DFT results

PET-OMAD-S+D3(BJ) (machine-learned potential) predicts that Ba₂LaBiO₆ (#12) has a conventional cell volume (20 atoms) of 332.4 Å³.
PET-MAD-S 1.6 (machine-learned potential) predicts that Rh₃Cu (#187) has a conventional cell volume of 53.52 Å³, a number of formula units Z of 1 and a volume per atom of 13.38 Å³.
r2SCAN meta-GGA predicts that VNbC (R3m) has a conventional cell volume (hexagonal axes) of 113.6 Å³ and a number of formula units Z of 3.
DFT (PBEsol) predicts that CuPSe (#62) has a conventional cell volume of 227.2 Å³, a number of formula units Z of 4 and a volume per atom of 18.93 Å³.